First-principles data

Tersoff (force field) run on diamond cubic silicon in Fd-3m finished: unit cell volume = 160.3 Å³, number of atoms in the cell = 8, volume per atom = 20.04 Å³
r2SCAN+U run on perovskite TlCrO3 finished: unit cell volume = 221.8 Å³, number of atoms in the cell = 20
DFT-PBEsol run on Ba3Sc2WO9 in P-3m1 finished: conventional cell volume (15 atoms) = 206.0 Å³
DFT (r2SCAN) run on Na3Os2Sb5 in R-3m finished: unit-cell volume (hexagonal axes) = 757.8 Å³, number of atoms in the cell = 30
r2SCAN+U run on CaVP2O7 in P21/c finished: cell volume (44 atoms) = 525.8 Å³
PET-OMat-S (machine-learned potential) run on TiCoPt3Si10 in R3m finished: unit cell volume (hexagonal axes) = 706.8 Å³, number of atoms in the cell = 45
PET-OMat-S (machine-learned potential) run on Ir4PdPt3 in I4/mmm finished: cell volume V = 239.4 Å³, number of formula units Z = 2
MACE-MPA-0 (machine-learned potential) run on LiAgTe in Cmme finished: volume of the conventional unit cell = 334.3 Å³, number of formula units Z = 4, volume per atom = 27.86 Å³